Simulation summary

formula, method, "p-type PF_max (averaged over directions, model fitted to full electron-phonon matrix elements) [μW/(cm K²)]"
zinc-blende cadmium selenide, "a model fitted to full electron-phonon transport (PBEsol, on bands fitted to HSE06's, with spin-orbit coupling)", 11